compound & space group & system & method & remark & result \\
\hline
Gd3BiMnTi3O14 & R-3m & - & r2SCAN & - & formation energy per atom -3.1 eV per atom \\
MgHg2Zn3S6 & P3m1 & P = 0.5 GPa & HSE06 & - & wavenumber of the lowest-lying optical phonon at the Brillouin zone centre (negative if imaginary) 22.82 cm-1 \\
YTiGe & P4/nmm & (001) surface, ending in Y over Ge & r2SCAN & - & WF 2.8 eV \\
Cu2ZnSiSe4 (copper zinc silicon selenide) & I-42m & - & HSE06+SOC & - & thermopower of the undoped material at 900 K assuming DOS-proportional scattering -836 μV/K \\
melt-quenched amorphous As0.12Se0.31S0.57 & - & - & r²SCAN with HSE06's shift & a learned potential made the glass & RI at 1550 nm 2.341 \\
MgWB4 & P6/mmm & - & r2SCAN & - & bulk resistivity times mean free path along the axis where the product is largest 37.1 ×10⁻¹⁶ Ω m² \\
LaMnZr2N4 & Cmcm & - & r2SCAN & - & La-site Vzz -9.56 ×10²¹ V/m²; lanthanum electric field gradient (EFG) asymmetry parameter 0.64; magnitude of CQ(La) 47.6 MHz; highest pure quadrupole resonance frequency of lanthanum 9.76 MHz; Mn-site Vzz -1.56 ×10²¹ V/m²; manganese electric field gradient (EFG) asymmetry parameter 0.38 \\
MnFe2Ni3 & P4/mmm & - & HSE06 & - & net magnetization 2.3 μB per atom \\
Cu4In3AlSe8 & P1 & - & r2SCAN & - & C11 83.7 GPa; C12 53.6 GPa; C13 53.4 GPa; C22 97.1 GPa; C23 41.0 GPa; C33 96.5 GPa \\
ZnMn3O7·3H2O & R-3 & - & r²SCAN+U+rVV10 & - & phonon contribution to the Helmholtz free energy (T = 50 K) 148 meV/atom; phonon contribution to the Helmholtz free energy (T = 100 K) 147 meV/atom; phonon contribution to the Helmholtz free energy (T = 200 K) 142 meV/atom; phonon contribution to the Helmholtz free energy (T = 298 K) 131 meV/atom; phonon contribution to the Helmholtz free energy (T = 600 K) 70 meV/atom; phonon contribution to the Helmholtz free energy (T = 1000 K) -58 meV/atom \\
ordered W0.5Mo0.5S2 & Amm2 & F substitutional on S (F_S), 4d site at (0, 0.12, 0.33) & r²SCAN+rVV10 with HSE06 band edges & - & FWHM at room temperature of the luminescence from electron capture by a centre of charge +1 0.29 eV \\
K2Ca3Br8 & C2/m & - & derived from DFT (r²SCAN) & - & r2SCAN mean-field band gap underlying one-shot GW 5.33 eV \\